First-principles data

When Pd3Sn2As (Cmc21) is calculated with r2SCAN, the unscreened Drude plasma energy is 3.82 eV, the lowest principal unscreened plasma frequency is 3.54 eV, the lowest plasmon excitation energy is 15.34 eV, the quasi-static Q_LSPR (−ε_1/ε_2) at 633 nm is 0.18, the solar energy absorption of an opaque layer is 37 % and the daylight transmission at 10 nm thickness is 22 %.

We ran r2SCAN+rVV10 on TiNbSe4 (C2/m) and found that its unscreened Drude plasma energy is 3.38 eV, its lowest principal unscreened plasma frequency is 1.31 eV, its lowest plasmon excitation energy is 20.32 eV, its solar energy absorption of an opaque layer is 58 %, its daylight transmission at 10 nm thickness is 59 % and its spectral extent of optical hyperbolicity is 0.31 eV.